DFT results

r²SCAN+U gives CoNb3P6O24 in P1 a modulus of rigidity of 33.0 GPa, an elastic modulus (E) of 84.9 GPa, a Poisson ratio of 0.29, a crystallographic density D_x of 3.16 g/cm³, an incompressibility K of 63.1 GPa and a universal elastic anisotropy (A_U) of 1.4.